First-principles data

crystal	symmetry	method	remark	mixing energy relative to BaO and BaTe in the Fm-3m structure [meV per atom]
cubic Ba4Te3O	Pm-3m, no. 221	OFR2	doubtful: the cell and its end members may not have kept one structure	323.4